- Rh₂AgSn₄(101̄1) surface [#166], film thickness 10.9 Å: HSE06 near-Fermi-level density of states (DOS, window half-width ≈ 0.2 eV) 0.517 states/eV per atom
- TaSe₂ [#166], +1.6% isotropic strain within the (0001) plane: HSE06+D3(BJ) near-Fermi-level density of states (DOS, window half-width ≈ 0.2 eV) 0.463 states/eV per atom, avg. Fermi velocity vF 5.888 10⁵ m/s
- YMnPtP2 [I-4m2]: PBEsol+SOC near-Fermi-level density of states (DOS, window half-width ≈ 0.2 eV) 0.503 states/eV per atom
- V3RuN [Pm-3m]: r2SCAN near-Fermi-level density of states (DOS, window half-width ≈ 0.2 eV) 0.819 states/eV per atom, intraband plasma frequency ωp (isotropic average) 4.492 eV, ρ0λ averaged over transport directions 8.905 10⁻¹⁶ Ω m²
- PdNiGe [#129], +0.75% isotropic strain within the (110) plane: HSE12s near-Fermi-level density of states (DOS, window half-width ≈ 0.2 eV) 0.132 states/eV per atom, total energy per atom referenced to zero strain 1.583 meV atom⁻¹, mean in-plane stress (negative in compression) 2.482 GPa
- Nb3In [Pm-3n]: LDA near-Fermi-level density of states (DOS, window half-width ≈ 0.2 eV) 1.542 states/eV per atom
- Ru₂CuAl₆ [#164]: HSE06 near-Fermi-level density of states (DOS, window half-width ≈ 0.2 eV) 0.351 states/eV per atom
- ScPd₂Cu [#123]: TPSS near-Fermi-level density of states (DOS, window half-width ≈ 0.2 eV) 0.376 states/eV per atom, avg. Fermi velocity vF 2.606 10⁵ m/s
- TaIr₂Cu [#139], -0.8% isotropic strain within the (001) plane: OFR2 near-Fermi-level density of states (DOS, window half-width ≈ 0.2 eV) 0.538 states/eV per atom, avg. Fermi velocity vF 5.375 10⁵ m/s, total energy per atom referenced to zero strain 1.464 meV atom⁻¹, mean in-plane stress (negative in compression) -1.951 GPa
- FePdAl₂(110) surface [#123], film thickness 4.1 Å: AM05 near-Fermi-level density of states (DOS, window half-width ≈ 0.2 eV) 0.647 states/eV per atom, spin polarisation near the Fermi level -4.52 %, max. atomic spin moment ms 2.391 μ_B
- Mn₂CoGa [#99], in the Mn₂CoAl lattice: AM05 (remark: doubtful) near-Fermi-level density of states (DOS, window half-width ≈ 0.2 eV) 0.475 states/eV per atom, avg. Fermi velocity vF 1.899 10⁵ m/s, spin polarisation near the Fermi level 71.35 %, max. atomic spin moment ms 2.196 μ_B
- Ti₂Ru [#63]: r2SCAN+rVV10 near-Fermi-level density of states (DOS, window half-width ≈ 0.2 eV) 0.725 states/eV per atom, energy relative to the P4/mmm phase -28.76 meV atom⁻¹
- MoReSe₄, atomically thin sheet, +1% uniaxial strain along the shortest lattice vector, other dimensions fixed: r2SCAN near-Fermi-level density of states (DOS, window half-width ≈ 0.2 eV) 0.546 states/eV per atom, total energy per atom referenced to zero strain 0.695 meV atom⁻¹, in-plane uniaxial stress (+ tensile, − compressive) 0.622 N/m
- Ni3Pb [Pm-3m]: r2SCAN+SOC near-Fermi-level density of states (DOS, window half-width ≈ 0.2 eV) 0.697 states/eV per atom
- Cu₇Al [#187]: HSE06 (remark: doubtful) near-Fermi-level density of states (DOS, window half-width ≈ 0.2 eV) 0.162 states/eV per atom
- ZrNiCuAl [#216]: LDA near-Fermi-level density of states (DOS, window half-width ≈ 0.2 eV) 0.453 states/eV per atom, avg. Fermi velocity vF 3.804 10⁵ m/s
- AgCdSeF [#129], in the AgPbSeF lattice: LDA near-Fermi-level density of states (DOS, window half-width ≈ 0.2 eV) 0.174 states/eV per atom
- BaAu [#194]: PBEsol near-Fermi-level density of states (DOS, window half-width ≈ 0.2 eV) 0.606 states/eV per atom, avg. Fermi velocity vF 4.441 10⁵ m/s, VRH shear modulus G 15.78 GPa, Hill-averaged Young's modulus 41.79 GPa, single-crystal elastic constant C11 56.93 GPa, single-crystal elastic constant C12 30.77 GPa
- MnFe3S4 [P-42m], on the lattice of MnFe3Se4: AM05 near-Fermi-level density of states (DOS, window half-width ≈ 0.2 eV) 0.932 states/eV per atom, spin polarisation near the Fermi level -45.48 %, max. atomic spin moment ms 2.136 μ_B
- PtAgF6 [R-3], +3% uniaxial strain along [1-100], other dimensions held: PBEsol near-Fermi-level density of states (DOS, window half-width ≈ 0.2 eV) 0.996 states/eV per atom, total energy per atom referenced to zero strain 0.529 meV atom⁻¹, uniaxial normal stress (compression negative) 0.955 GPa
- MnNi2Al3 [P4/mmm]: r2SCAN (remark: not the ground state) near-Fermi-level density of states (DOS, window half-width ≈ 0.2 eV) 0.430 states/eV per atom, spin polarisation near the Fermi level 2.20 %, max. atomic spin moment ms 3.175 μ_B
- Ba₂Cu₂AsSbF₂ [#99], +1.2% isotropic strain within the (001) plane: HSE06 near-Fermi-level density of states (DOS, window half-width ≈ 0.2 eV) 0.244 states/eV per atom
- Cr3Si-type Nb₃Si, uniaxially strained by +2.4% along [001]: HSE06 near-Fermi-level density of states (DOS, window half-width ≈ 0.2 eV) 0.730 states/eV per atom
- Ti₄AuGaC₂ [#187]: OFR2 near-Fermi-level density of states (DOS, window half-width ≈ 0.2 eV) 0.635 states/eV per atom